Simulation summary

According to r²SCAN+rVV10, Bi$_{2}$AlSe$_{2}$BrCl$_{4}$ (space group P$\bar{1}$) has a mean Bader charge (Bi) of 1.26 e, a mean Bader charge (Al) of 2.46 e, a mean Bader charge (Se) of -0.58 e, a mean Bader charge (Br) of -0.60 e and a mean Bader charge (Cl) of -0.80 e.
At the DFT-r2SCAN level, Ti$_{3}$Rh$_{5}$Pd (space group P6$_{3}$/mcm) shows a mean Bader charge (Ti) of 1.53 e, a mean Bader charge (Rh) of -0.81 e and a mean Bader charge (Pd) of -0.55 e.